Computed values

pseudobrookite Ga₂TiO₅(100), Ga₂TiO₅-terminated, with Ga₂TiO₅ beneath; DFT (r2SCAN); occupied surface-state level above the bulk VBM 0.25 eV; direction-averaged surface stress (tensile positive) 2.8 N/m
BaSr₂O₃(001) (Immm), terminated by half a plane of BaO, with Sr beneath; DFT (r2SCAN); occupied surface-state level above the bulk VBM 0.12 eV; unoccupied surface-state position below the conduction band edge 0.41 eV; direction-averaged surface stress (tensile positive) 0.7 N/m
SrB2O4 (Pbcn), (010) surface, ending in 2 O over 2 B; DFT (r2SCAN); occupied surface-state level above the bulk VBM 0.55 eV; direction-averaged surface stress (tensile positive) 0.6 N/m
Zn₄P₆N₁₂Te(110) (I4̄3m), terminated by half a plane of P, with 2 N beneath; DFT (r2SCAN); occupied surface-state level above the bulk VBM 0.83 eV; unoccupied surface-state position below the conduction band edge 3.46 eV; direction-averaged surface stress (tensile positive) 2.6 N/m